DFT results

## monoclinic Pu$_{4}$C$_{2}$Br$_{5}$ (space group C2/m, #12)
r2SCAN+rVV10 results
net spin moment (with spin-orbit coupling): 20.39 μB per formula unit